Computed values

Cd2 Ga2 Sm1 [I4/mmm] / DFT-r2SCAN / cell volume (Z = 2) 213.6 Å³
Ti4 W1 [P21/m] / DFT-PBEsol / cell volume (Z = 2) 162.5 Å³
Al2 Te4 Zn1 [P-42m] / DFT-PBEsol / cell volume (7 atoms) 208.2 Å³
Co2 O4 Zn1 [Fd-3m] / LAK / cell volume (Z = 8) 543.2 Å³ / volume per atom 9.700 Å³
Al2 Ga1 P3 [I-4m2] / DFT-PBEsol / cell volume (12 atoms) 244.2 Å³
Au3 Cu1 Te2 [R-3m] / r²SCAN+rVV10 / cell volume (hexagonal axes) 482.9 Å³ / number of formula units Z 3
C1 La1 Sc1 [Pmmn] / DFT-PBEsol / cell volume (6 atoms) 133.2 Å³ / volume per atom 22.19 Å³
SrPo [Fm-3m] / HSE06+D3 / cell volume 300.7 Å³ / number of atoms in the cell 8
chalcopyrite ZnSnN2 / PET-MAD-S 1.6 (machine-learned potential) / cell volume (Z = 4) 215.5 Å³
Ti5Ru3Ga2 [P3m1] / DFT-r2SCAN / cell volume 155.5 Å³ / number of formula units Z 1
N1 Zr1 [P63/mmc] / DFT-PBEsol (remark: doubtful) / cell volume 54.99 Å³ / number of formula units Z 2
ZrPtS2Se2 [P3m1] / DFT (LDA) / cell volume 122.6 Å³ / number of atoms in the cell 6
Mg3 Sn1 Zn2 [P4/mmm] / PET-MAD-S 1.6 (machine-learned potential) / cell volume 116.5 Å³ / number of atoms in the cell 6 / volume per atom 19.41 Å³
LaAgBi2 [P4/nmm] / DFT-r2SCAN / cell volume 229.2 Å³ / number of formula units Z 2
S5 Sb4 Se1 [P1] / r²SCAN+rVV10 / cell volume 270.8 Å³ / number of formula units Z 1
Ca3Al2Si3O12 garnet / revPBE / cell volume 1749 Å³ / number of formula units Z 8
InGa3BP5 [R3m] / DFT-r2SCAN / cell volume (hexagonal axes, 30 atoms) 587.0 Å³ / volume per atom 19.57 Å³
As1 K1 Sn1 [P63mc] / AM05 / cell volume (6 atoms) 190.9 Å³
ZnAl2Se3S [Cm] / DFT-r2SCAN / cell volume 323.3 Å³ / number of formula units Z 2
Au1 Co3 Hf4 [Pm] / DFT-HSE06 / cell volume (Z = 1) 133.5 Å³
B1 Li1 Te2 [P3m1] / PBE+D3(BJ) / cell volume 90.28 Å³ / number of formula units Z 1 / volume per atom 22.57 Å³
Fe2P-type BaCl2 / DFT-PBEsol / cell volume 252.5 Å³ / number of formula units Z 3
corundum-type In2O3 [R-3c] / DFT-PBEsol / cell volume (hexagonal axes) 381.3 Å³ / number of formula units Z 6
Co2 Mn1 Ni1 Pt4 [P2/m] / PET-OMat-S (machine-learned potential) / cell volume 105.7 Å³ / number of formula units Z 1